Within r2SCAN, A15 triniobium germanide is found to have a unit cell volume (8 atoms) of 136.3 Å³.
Within r2SCAN+rVV10, HN2O2PRa2 [Cmc21] is found to have a unit cell volume (Z = 4) of 499.8 Å³.
Within r2SCAN, AlCuMg2Se4 [Pmn21] is found to have a unit cell volume (16 atoms) of 383.0 Å³.
AgMgPd2 [P4/mmm] was studied in optB88-vdW, where its unit cell volume (4 atoms) equals 65.03 Å³ and its volume per atom equals 16.26 Å³.
Bi2Lu6MgNaTe6 [P3m1] was studied in r2SCAN, where its unit cell volume (16 atoms) equals 471.7 Å³.
Within PET-MAD-S 1.6 (machine-learned potential), MoN6Ta2W3 [Amm2] is found to have a unit cell volume of 248.2 Å³, a number of atoms in the cell of 24 and a volume per atom of 10.34 Å³.
Ga6O24P6Te14W7 [P3] was studied in HSE06+D3, where its unit cell volume (Z = 1) equals 1056 Å³ and its volume per atom equals 18.53 Å³.
AsCaRh [P213] was studied in r2SCAN, where its unit cell volume (Z = 4) equals 258.1 Å³.